First-principles data

[vdW-DF-cx] cubic BiCdNa (F-43m): ΔHf = -0.18 eV atom⁻¹
[r²SCAN] Sr2CuAu6Si (R-3m): ΔHf = -0.49 eV atom⁻¹
[GGA-PBEsol] cubic CuSbSe (P213): ΔHf = -0.10 eV atom⁻¹
[r²SCAN] tetragonal Au3RhSr2Ge4 (P-4m2): ΔHf = -0.54 eV atom⁻¹
[r²SCAN] monoclinic Pt2USi2 (C2/m): ΔHf = -0.88 eV atom⁻¹
[r²SCAN] monoclinic Al3YO6 (C2/c): ΔHf = -3.45 eV atom⁻¹
[r²SCAN] Zr2Rh12Si7 (P-3): ΔHf = -0.95 eV atom⁻¹
[r²SCAN] monoclinic Ag2Mo2O11Se2 (C2/c): ΔHf = -1.30 eV atom⁻¹